Calculated properties

We ran r2SCAN on La2NiSi (P21/m) and found that its formation energy per atom is -0.58 eV per atom. We ran r2SCAN on NaCuS2 (C2/m) and found that its formation energy per atom is -0.61 eV per atom. When Gd2W2O9 (P21/c) is calculated with r²SCAN+U, the formation energy per atom is -2.94 eV per atom. When it is measured, the formation enthalpy is -3795 kJ/mol, or -3.026 eV/atom (298 K). When NaLi5Cl3Br3 (P1) is calculated with PBEsol, the formation energy per atom is -1.74 eV per atom. When Li4Cu3FeO8 (R-3m) is calculated with r²SCAN+U, the formation energy per atom is -1.48 eV per atom. When HfTiNi2 (R-3m) is calculated with r2SCAN, the formation energy per atom is -0.39 eV per atom. When Na4LiAt5 (R-3m) is calculated with r²SCAN+rVV10, the formation energy per atom is -1.23 eV per atom. We ran PBEsol on Tl2PbGe2Te4 (C2/m) and found that its formation energy per atom is -0.17 eV per atom. When BaCuAlSi2S7 (P31) is calculated with r2SCAN, the formation energy per atom is -1.14 eV per atom. We ran r²SCAN+U on La2FeSbO7 (Imma) and found that its formation energy per atom is -2.74 eV per atom. We ran PBEsol on CuGa2S3Br (Cm) and found that its formation energy per atom is -0.68 eV per atom. When La2FePdGe4 (Amm2) is calculated with r2SCAN, the formation energy per atom is -0.71 eV per atom.